Computed values

When Dy$_{3}$Pt$_{5}$Ga$_{6}$ intermetallic (space group Pmmn) is calculated with r2SCAN+DMFT at 600 K with a fixed double counting, paramagnetic, with an assumed rate for phonons (remark: with mostly assumed scattering), the electrical resistivity at 600 K from dynamical mean-field theory is 48 uOhm cm and the thermopower at 600 K from DMFT is 6.8 μV/K.